Simulation summary

With r2SCAN with HSE06 band edges, we obtain for Re₂P in contact with InGaP₂(001) (remark: this method failed its lab check) an n-type Schottky barrier of 0.84 eV and a p-type Schottky barrier of 0.90 eV. Calculations on a CaSiO₃ gate dielectric on 4H-SiC with r2SCAN with hybrid band edges (remark: a learned potential made the glass; this method failed a lab check: barrier for electrons) yield a conduction band offset (CaSiO₃ minus 4H-SiC) of 1.632 eV. With r2SCAN+rVV10 with HSE06 band edges, we obtain for Aem2 Ta3S2(010) on P63mc AlN(11-20) (remark: this method failed a lab check: a barrier's change between two metals on one substrate) an n-type Schottky barrier of 3.92 eV and a p-type Schottky barrier of 1.73 eV. With r2SCAN+rVV10 with HSE06 band edges, we obtain for ZnTiO₃(0001) contacted by Hf(0001) (remark: this method failed a lab check: a barrier's change between two metals on one substrate) an n-type Schottky barrier of 0.57 eV and a p-type Schottky barrier of 4.19 eV. With r2SCAN with HSE06 band edges, we obtain for Be in contact with InGaP₂(110) (remark: this method failed a lab check: a barrier's change between two contacts on one III–V crystal; this method failed a lab check: a barrier's change between two nitrides or other such compounds on Si or Ge) an n-type Schottky barrier of 0.60 eV and a p-type Schottky barrier of 1.13 eV. With r2SCAN with hybrid band edges, we obtain for an AlYO₃ gate dielectric on MoS₂ monolayer (remark: a learned potential made the glass; this method failed its lab check) a conduction band offset (AlYO₃ minus MoS₂) of 3.082 eV and a valence band offset (barrier for holes from MoS₂ into AlYO₃) of 1.247 eV. With r2SCAN+rVV10 with HSE06 band edges, we obtain for Im-3m K(100) on Fm-3m MgO(100) (remark: this method failed a lab check: a barrier's change between two metals on one substrate) an n-type Schottky barrier of 2.22 eV and a p-type Schottky barrier of 4.48 eV. With r2SCAN+rVV10 with HSE06 band edges, we obtain for AlInAs₂(100) [zincblende (110)] contacted by PaAs₂(001) (remark: this method failed a lab check: a barrier's change between two metals on one substrate) an n-type Schottky barrier of 0.69 eV and a p-type Schottky barrier of 0.71 eV.